formula	space group	functional	remark	E_form [eV per atom]
Rb2BaIrO5	Immm	DFT (r2SCAN)	-	-1.66
Hf3Ge2	P4/mbm	B3LYP	-	-0.61
LaNi3PtIn6	Amm2	r²SCAN+rVV10	-	-0.41
Zr4Ag	C2/m	DFT (r2SCAN)	-	0.01
LaPd5Al2 intermetallic	I4/mmm, no. 139	DFT (r2SCAN)	-	-0.90
NaSr2Nb3Ru8Sn5	P4/mmm	r²SCAN+rVV10	-	-0.39
Ta2CoB2 (tantalum cobalt boride)	Immm, no. 71	DFT (r2SCAN)	-	-0.69
Hg3Te2I2	Cmm2, no. 35	r²SCAN+rVV10	-	-0.24
Ga2InAgAs2S2	Pmc21, no. 26	hybrid DFT (HSE06)	-	-0.50
HgZn4Se2Te3	R3m	DFT (PBEsol)	-	-0.41
YSr2GeSe5	Cmc21, no. 36	r²SCAN+rVV10	-	-1.74
YScInGa intermetallic	F-43m, no. 216	hybrid DFT (HSE06)	doubtful: it includes the strain energy of another functional's geometry	-0.54